GGA-PBEsol run on Pt₇Ge₃Si (space group No. 187) (remark: doubtful: it relaxed to a cell whose proportions differ from the given one's by over 8%) finished: volume of the conventional unit cell (Z = 1) = 172.2 Å³
r²SCAN run on cubic PdSe₂ finished: volume of the unit cell = 242.5 Å³, number of atoms in the cell = 12